{"compound": "Cr4InAuSe8", "space_group": "F-43m", "method": "HSE06 hybrid DFT", "remark": "another spin order may be lower", "magnetic moment per formula unit [μB]": 11.99}
{"compound": "Ni5P4O16", "space_group": "P-1", "method": "r2SCAN+U", "magnetic moment per formula unit [μB]": 0.00}
{"compound": "SnCuF6", "space_group": "P-1", "method": "r2SCAN+rVV10", "remark": "the magnetic order is undecided", "magnetic moment per formula unit [μB]": 0.00}
{"compound": "MnCuNaSe2", "space_group": "P3m1", "method": "PBEsol0", "remark": "other calculations of this phase find no net moment", "magnetic moment per formula unit [μB]": 5.0}